Computed values

P-type transport in KPrPdO3 (potassium praseodymium palladium oxide) (No. 12) was studied in r2SCAN + spin-orbit coupling (remark: The undoped crystal's own electrons and holes change the coefficient by 10 μV/K or more up to 10¹⁸ per cm³ at 600 K and up to 10²⁰ at 900 K, and the second set's often at heavier doping and lower temperature too. Those values, of which some even have their sign reversed, hang on the gap, and on giving electrons and holes the same relaxation time. r2SCAN usually makes a gap too narrow. In the DFT code and without spin-orbit coupling, HSE06 gives these bands a gap of 2.33 eV), where its Seebeck coefficient at 300 K (doping 1e+18 per cm³) equals 760 μV/K, its Seebeck coefficient at 300 K (doping 1e+19 per cm³) equals 562 μV/K, its Seebeck coefficient at 300 K (doping 1e+20 per cm³) equals 364 μV/K and its Seebeck coefficient at 300 K (doping 1e+21 per cm³) equals 168 μV/K. Within HSE06 hybrid DFT, Na2SiMoN4 (No. 82) (ε_biax = +3% in the (001) plane) is found to have a lattice constant a of 5.324 Å, a lattice constant c of 7.830 Å, a density of 3.383 g/cm³, a mean distance to the nearest neighbour of 1.960 Å, a shortest distance from Mo to its first shell of neighbours of 1.839 Å and a longest distance from Mo to its first shell of neighbours of 1.839 Å. Sc2Rh4ZnAl intermetallic (No. 123) was studied in rSCAN, where its density of states within about 0.2 eV of the Fermi level equals 0.308 states/eV per atom. Within r2SCAN meta-GGA, Sr3Au3Al2 intermetallic (No. 63) is found to have a states at the Fermi level of 0.45 per eV per atom. Fe9Co7 (Pm-3m) was studied in r2SCAN meta-GGA, where its colour CIELAB (L*) equals 77, its colour CIELAB (a*) equals 2, its colour CIELAB (b*) equals 0.00 and its colour CIELAB (C*) equals 2. Within r2SCAN meta-GGA, Mg6CdZnO8 (magnesium cadmium zinc oxide) (No. 123) is found to have an electron Frohlich coupling of 1.71, an electron polaron binding of 131 meV, an electron polaron mass of 0.47 m_e and a mean longitudinal polar phonon of 75 meV. Within r2SCAN meta-GGA, ordered inverse spinel magnesium gallium oxide (No. 91) is found to have a rms displacement at 298 K (Mg, c) of 0.066 Å, a rms displacement at 298 K (Mg, perpendicular to c) of 0.065 Å, a rms displacement at 298 K (Ga, c) of 0.058 Å, a rms displacement at 298 K (Ga, perpendicular to c) of 0.058 Å, a rms displacement at 298 K (O, c) of 0.065 Å and a rms displacement at 298 K (O, perpendicular to c) of 0.065 Å. A substitutional magnesium impurity at the aluminum site (Mg(Al)) in Ga3AlO6 (gallium aluminum oxide) (No. 2) (growth conditions most conducive to defect formation) was studied in r2SCAN with HSE06 band edges (remark: further charges may be stable), where its formation energy with Fermi level in mid gap equals 0.96 eV. Within r2SCAN meta-GGA, SrAu9In2 intermetallic (No. 166) is found to have an interband ε2 (3 eV) of 9.0 and an interband ε2 (5 eV) of 4.5. Within HSE06 + spin-orbit coupling, In2Se3 (indium sesquiselenide) (No. 44) is found to have a undoped conductivity over relaxation time (600 K) of 9.4e-05 ×10¹⁸ per Ω m s and a undoped conductivity over relaxation time (900 K) of 0.0063 ×10¹⁸ per Ω m s. Sr3V2AsO7 (Cm) (middle pair) was studied in r2SCAN meta-GGA, where its shortest distance between the two As atoms equals 3.742 Å. C2H7GdO8S (P-1) was studied in r2SCAN+rVV10, where its mean field temperature equals 0.74 K and its Curie Weiss temperature equals 0.73 K. SrOs2O6 (strontium osmium oxide) (No. 162) (ε_biax = +1.5% in the (0001) plane) was studied in DFT-LDA (remark: without LO-TO splitting), where its highest zone-center phonon equals 686 cm-1. Within r2SCAN+rVV10, cubic FeCo(110) on hexagonal CdS(10-10) is found to have a shortest distance across of 2.30 Å and an interface dipole of 0.36 eV. a cubic Co(100)/cubic CoAl2O4(100) Schottky contact was studied in r2SCAN+rVV10 with HSE06 band edges (remark: this method failed a lab check: a barrier's change between two metals on one substrate), where its electron barrier equals 2.92 eV and its hole barrier equals 2.17 eV. PO2 (No. 14) was studied in HSE06+D3(BJ), where its calculated smallest direct gap equals 6.298 eV.